* Be2C (space group Fm-3m), at 600 K: r2SCAN frequency below which heat is carried in 100 nm grains (50%) 431 cm-1, frequency below which heat is carried in 100 nm grains (90%) 668 cm-1
* Mg$_2$UNb$_3$N$_6$ (space group C2/m): HSE06 computed band gap 0.0 eV
* Zr$_2$Ni$_5$Ir (space group Pbam): r2SCAN mean Bader charge (Zr) 1.63 e, mean Bader charge (Ni) -0.42 e, mean Bader charge (Ir) -1.15 e
* MgZn$_2$WN$_4$ (space group I$\bar{4}$2m): r2SCAN shear modulus 68.0 GPa, Young's modulus 177 GPa, Poisson ratio 0.30, density 6.63 g/cm³, hydrostatic bulk modulus 151 GPa, universal anisotropy index 0.63
* Tl$_2$AgNpBr$_8$ (space group P2/m): r²SCAN+U volume 36 Å³ per atom
* C15b ZrNi$_5$: HSEsol spin moment of Zr 0.25 μB, spin moment of Ni 0.97 μB
* CsScP$_2$Se$_3$S$_4$ (space group C2): HSE06 computed band gap 2.6 eV
* NbPdP$_2$ (space group Pnma): r2SCAN volume 15 Å³ per atom